According to AMSET (r2SCAN's bands fitted to HSE06's, with spin-orbit coupling), Ba3Sc2O6 in I4/mmm has a relative contribution of polar optical phonons to hole scattering in the pure crystal at 300 K of 85 %, a best-to-worst-axis S²σ ratio at 300 K from AMSET, at the hole concentration that maximises the best-axis S²σ of 1000, a doping-optimised p-type AMSET power factor along the most favourable axis at 300 K of 7.1 μW/(cm K²), an AMSET electrical conductivity at 300 K for a hole concentration of 10¹⁹ cm⁻³ of 15 S/cm and a hole mobility at p = 10¹⁹ cm⁻³ and 300 K (AMSET) of 9 cm2/V·s.